{"compound": "monoclinic Ac2PmTl3Se6", "space_group": "C2/m, monoclinic", "method": "r2SCAN+rVV10", "electron effective mass for density of states calculations [m0]": 1.9, "conduction band effective density of states Nc at 300 K [cm^-3]": 6.5e+19, "energy separation to the next conduction band [eV]": 0.07, "effective mass of a hole (m*h) [m0]": 0.34, "mh* (DOS) [m0]": 0.34, "valence band effective density of states Nv at 300 K [cm^-3]": 4.9e+18}
{"compound": "K3Eu(BO3)2", "space_group": "Pnnm", "method": "r2SCAN", "mh* along c [m0]": 1.4, "effective mass of holes in the b direction [m0]": 1.5, "m*h,a [m0]": 30}
{"compound": "P42/nmc ZrO2(001) on P4mm PbTiO3(100)", "method": "r2SCAN+rVV10", "work per unit area to separate the interface into two free surfaces [J/m²]": 1.41, "shortest interfacial contact distance [Å]": 1.92, "interface dipole barrier [eV]": 0.81}
{"compound": "triclinic PbLiP3O9", "space_group": "P-1, triclinic", "method": "r2SCAN", "2p-projected electron count per O site in the occupied bands": 5.0, "centre of gravity of the occupied O 2p states with respect to the top of the valence band [eV]": -3.18}
{"compound": "orthorhombic Ta3LaSr2O11", "space_group": "Immm, orthorhombic", "method": "HSE06", "high-frequency dielectric constant ε∞": 3.93, "refractive index": 1.98, "birefringence": 0.080, "reflectance R (hν < Eg)": 0.108, "electronic polarizability [Å³ per formula unit]": 28.7}
{"compound": "bixbyite In2O3", "space_group": "Ia-3", "system": "Mg on In's site next to Mg on In's site", "method": "HSE06", "(2−/0) level relative to the valence band maximum [eV]": 1.66, "(2−/0) level's depth below the conduction band minimum [eV]": 0.94}
{"compound": "rhombohedral Zn4KP3(11-20) surface", "space_group": "R-3m, rhombohedral", "system": "10.0 Å film", "method": "LDA", "surface electron affinity χ [eV]": 3.69}
{"compound": "Tl(NH3)2Br", "space_group": "C2/c", "method": "HSE06", "theoretical E_gap [eV]": 4.46}
{"compound": "HfAg5", "space_group": "C2/m", "method": "r2SCAN", "Re εr at 633 nm wavelength": -0.10, "imaginary part of the dielectric constant at a wavelength of 633 nm": 12}
{"compound": "glassy 38.9La2O3·26.4SrO·23.6ZrO2·11.1TiO2", "method": "r2SCAN+rVV10", "remark": "a learned potential made the glass", "mass density (ρ) [g/cm³]": 5.64}
{"compound": "orthorhombic SnSSe", "space_group": "Pmn2_1, orthorhombic", "method": "rVV10", "lowest zone-center optical phonon frequency (negative if imaginary) [1/cm]": 25.67}
{"compound": "La21Fe8Sn7C12", "space_group": "Fm-3m", "method": "r2SCAN", "total DOS at the Fermi energy calculated with SOC [per eV per atom]": 0.36}
{"compound": "trigonal In2Mg3Sc4", "space_group": "P-3m1, trigonal", "method": "r2SCAN", "absorptive part of the interband relative permittivity at 3 eV": 9.5, "absorptive part of the interband relative permittivity at 5 eV": 12}
{"compound": "Ni2Cu2AuZn2", "space_group": "C2/m", "method": "r2SCAN", "worst-axis resistivity scaling figure of merit ρ0 × λ [×10⁻¹⁶ Ω m²]": 8.86}
{"compound": "orthorhombic Mn4HfGe6", "space_group": "Fmm2, orthorhombic", "method": "r2SCAN", "electric field gradient (EFG) Vzz at hafnium nuclei [×10²¹ V/m²]": 20.3, "η of the EFG at Hf": 0.56, "absolute value of eQV_zz/h at the hafnium nucleus [MHz]": 1654, "highest Hf NQR frequency [MHz]": 343}
{"compound": "cubic SnPd2Tm", "space_group": "Fm-3m, cubic", "method": "r2SCAN", "energy below which phonons contribute half of the electrical resistivity at 77 K [meV]": 5.2}
{"compound": "Ba2SnOF6", "space_group": "Cc", "method": "r2SCAN", "remark": "signs depend on the cell's orientation", "ionic part of the EO coefficient r31 [pm/V]": 0.74, "ionic part of the EO coefficient r62 [pm/V]": -0.52, "ionic part of the EO coefficient r21 [pm/V]": -0.43, "ionic part of the EO coefficient r23 [pm/V]": 0.34, "ionic part of the EO coefficient r33 [pm/V]": 0.41, "ionic part of the EO coefficient r51 [pm/V]": -0.34}
{"compound": "rhombohedral PbSb2As2P4O22", "space_group": "R-3, rhombohedral", "method": "r2SCAN+rVV10", "magnetization M [μ_B/atom]": 0.00}
{"compound": "fcc Ni (111) grown on trigonal Ag2BaS2 (0001)", "method": "r2SCAN+rVV10", "remark": "this method failed a lab check: work of separation", "work per unit area to separate the interface into two free surfaces [J/m²]": 1.48}
{"compound": "cubic Ni16Hf6Ge7", "space_group": "Fm-3m, cubic", "method": "r2SCAN", "absorptive part of the interband relative permittivity at 0.5 eV": 110, "absorptive part of the interband relative permittivity at 0.75 eV": 61, "absorptive part of the interband relative permittivity at 1 eV": 39, "absorptive part of the interband relative permittivity at 1.25 eV": 22, "absorptive part of the interband relative permittivity at 1.5 eV": 18, "absorptive part of the interband relative permittivity at 2 eV": 23}
{"compound": "orthorhombic AlZnSbTe", "space_group": "Pmn2_1, orthorhombic", "method": "r2SCAN+rVV10", "bulk modulus K [GPa]": 54}
{"compound": "monoclinic NaCrCO7P", "space_group": "P2_1, monoclinic", "method": "r2SCAN+U", "V/N [Å³/atom]": 12.7}
{"compound": "rhombohedral Sn5Ni5NbZr4", "space_group": "R3m, rhombohedral", "method": "r2SCAN", "average QTAIM charge of Zr [e]": 1.55, "average QTAIM charge of Nb [e]": 1.13, "average QTAIM charge of Ni [e]": -1.10, "average QTAIM charge of Sn [e]": -0.37}
{"compound": "cubic CoSi (110) grown on chalcopyrite CuAlTe2 (110)", "method": "r2SCAN+rVV10", "remark": "this method failed a lab check: work of separation", "work per unit area to separate the interface into two free surfaces [J/m²]": 1.15}